| crystal | symmetry | method | result |
|---|---|---|---|
| tetragonal CoMoNbTi | P4mm | r²SCAN | cell volume (Z = 1) 59.72 Å³ |
| rhombohedral Al<sub>4</sub>Ir<sub>2</sub>Rh | R-3m | r²SCAN | conventional cell volume (hexagonal axes, 21 atoms) 309.8 Å³ |
| AlCaLu3O9Si | P21/c | r²SCAN | unit cell volume (60 atoms) 777.6 Å³; volume per atom 12.96 Å³ |
| trigonal B<sub>2</sub>InN<sub>2</sub>P | P3m1 | PBEsol | volume of the conventional unit cell 131.3 Å³; number of atoms in the cell 12; volume per atom 10.94 Å³ |
| wurtzite AsIn | - | PBEsol | unit cell volume (Z = 2) 112.9 Å³ |
| Hf2Te | C2/m | r²SCAN+rVV10 | volume of the conventional unit cell (Z = 8) 568.6 Å³ |
| monoclinic Br<sub>2</sub>Cl<sub>2</sub>GaK | C2/m | rev-vdW-DF2 | conventional cell volume 325.0 Å³; number of formula units Z 2 |
| hexagonal AlAuTi | P-62m | r²SCAN | unit-cell volume 148.8 Å³; number of atoms in the cell 9 |
| tetragonal BBaCuLaO<sub>5</sub> | P4bm | r²SCAN | conventional cell volume (18 atoms) 233.5 Å³ |
| tetragonal Co<sub>6</sub>MoW | P4/mmm | PBE | conventional cell volume (8 atoms) 92.92 Å³ |
| hexagonal GaInO<sub>3</sub> | P6<sub>3</sub>/mmc | HSE06 | cell volume (Z = 2) 114.8 Å³ |
| tetragonal AlCu<sub>2</sub>GaSe<sub>4</sub> | I-42m | r²SCAN+D4+SOC | unit cell volume 342.7 Å³; number of atoms in the cell 16 |
| tetragonal Ca<sub>3</sub>Sn<sub>2</sub>Zn | P4/mmm | r²SCAN+SOC | unit cell volume (Z = 1) 161.0 Å³ |
| orthorhombic Al<sub>3</sub>Ni<sub>5</sub> | Cmmm | PET-OMat-S (machine-learned potential) | conventional cell volume 185.8 Å³; number of formula units Z 2; volume per atom 11.61 Å³ |
| BaSr2Al2Ge2 | Immm | r²SCAN | unit cell volume 415.0 Å³; number of atoms in the cell 14 |
| orthorhombic Ir<sub>2</sub>Ti | Pnma | optB88-vdW | volume of the unit cell (12 atoms) 178.1 Å³; volume per atom 14.84 Å³ |